Simulation summary

With r2SCAN, we obtain for CaPd₅Ga₇ (Imm2) an E_above_hull of 76 meV atom⁻¹, an E_coh of 3.85 eV/atom, an electronic density of states at the Fermi level N(E_F) of 0.36 per eV per atom, a γ_bare of 11.2 mJ/(mol K²) and a ρ_calc of 8.24 g/cm^3.

Calculations on Ta₃NbW₄ (I4mm) with PBEsol+DMFT yield an electronic heat capacity coefficient of 11.560 mJ/(mol K²).

With r2SCAN, we obtain for Ca2In2Ga (C2/m) an E_above_hull of 39 meV atom⁻¹, an E_coh of 2.91 eV/atom, an electronic density of states at the Fermi level N(E_F) of 0.28 per eV per atom, a γ_bare of 3.35 mJ/(mol K²) and a ρ_calc of 4.70 g/cm^3.

Calculations on CrBr₂ (C2/m) with r²SCAN+U+rVV10 yield a lattice vibrational entropy at 50 K of 20.4 J/(mol K), a lattice vibrational entropy at 100 K of 50.7 J/(mol K), a lattice vibrational entropy at 200 K of 93.9 J/(mol K), a lattice vibrational entropy at 298 K of 121.8 J/(mol K), a lattice vibrational entropy at 600 K of 173.1 J/(mol K) and a lattice vibrational entropy at 1000 K of 210.9 J/(mol K).